Simulation summary

DFT (PBEsol) predicts that NaLi<sub>2</sub>Rh<sub>3</sub>S<sub>6</sub> in R-3, #148 has a unit cell volume (hexagonal axes, Z = 3) of 583.6 Å³ and a volume per atom of 16.21 Å³. DFT (PBEsol) gives ScRhAu<sub>4</sub> in C2/m, #12 a unit cell volume of 198.8 Å³ and a number of atoms in the cell of 12. HSE06 hybrid DFT gives TlCaRhI6 in P312 a unit cell volume (Z = 1) of 378.1 Å³ and a volume per atom of 42.01 Å³. DFT (PBEsol) gives InGaPAs in P3m1, #156 a unit cell volume (4 atoms) of 96.09 Å³.